{"formula": "Co3NiSiGe", "sg": "Pmn21", "xc": "r²SCAN", "remark": "doubtful", "volume of the conventional unit cell [Å³]": 131.9, "number of formula units Z": 2}
{"formula": "vanadium manganese carbide (V2Mn3C3)", "sg": "C2/m", "xc": "r²SCAN", "volume of the conventional unit cell [Å³]": 166.2, "number of formula units Z": 2}
{"formula": "cubic CsSnI3", "sg": "Pm-3m", "xc": "AM05", "cell volume [Å³]": 241.3, "number of formula units Z": 1}
{"formula": "HfTiAu8Zn6", "sg": "Cmmm", "xc": "MACE-MPA-0 (machine-learned potential)", "unit-cell volume [Å³]": 535.9, "number of formula units Z": 2}
{"formula": "lithium mercury iodide (LiHgI3)", "sg": "C2/m", "xc": "rVV10", "unit-cell volume (Z = 4) [Å³]": 734.1}
{"formula": "MoSSe", "sg": "P3m1", "xc": "GFN1-xTB (tight binding)", "remark": "doubtful: it relaxed to a cell whose proportions differ from the given one's by over 8%", "cell volume V [Å³]": 227.5, "number of atoms in the cell": 12, "volume per atom [Å³]": 18.95}
{"formula": "AgAl2AsSe2", "sg": "I-4m2", "xc": "PET-OMAD-S (machine-learned potential)", "unit cell volume (Z = 2) [Å³]": 284.3}
{"formula": "yttrium indium aluminum sulfide (Y2InAlS6)", "sg": "R3", "xc": "LDA", "cell volume V (hexagonal axes) [Å³]": 641.2, "number of formula units Z": 3}
{"formula": "magnesium tantalum oxide (Mg3Ta6O11)", "sg": "P-3m1", "xc": "PBE", "cell volume V (Z = 1) [Å³]": 241.6}
{"formula": "indium aluminum telluride (InAl2Te3)", "sg": "C2/m", "xc": "r²SCAN+D3(BJ)", "cell volume V [Å³]": 792.7, "number of formula units Z": 4, "volume per atom [Å³]": 33.03}
{"formula": "rock-salt ZnTe", "xc": "PBEsol", "volume of the unit cell (8 atoms) [Å³]": 181.5}
{"formula": "Pb6MgZnSe8", "sg": "P2/m", "xc": "MACE-MPA-0 (machine-learned potential)", "unit cell volume [Å³]": 438.4, "number of atoms in the cell": 16, "volume per atom [Å³]": 27.40}
{"formula": "ZrGe2O6", "sg": "P-31m", "xc": "r²SCAN", "volume of the unit cell (Z = 1) [Å³]": 94.08, "volume per atom [Å³]": 10.45}
{"formula": "C6H6O4", "sg": "P21", "xc": "SevenNet-0+D3(BJ) (machine-learned potential)", "cell volume (32 atoms) [Å³]": 305.1, "volume per atom [Å³]": 9.533}
{"formula": "strontium gold oxide (SrAuO2)", "sg": "R-3m", "xc": "HSE06", "cell volume V (hexagonal axes) [Å³]": 240.5, "number of atoms in the cell": 12}
{"formula": "intermetallic InAu3Sn", "sg": "Pmmn", "xc": "PET-OMat-S (machine-learned potential)", "unit cell volume (10 atoms) [Å³]": 219.9}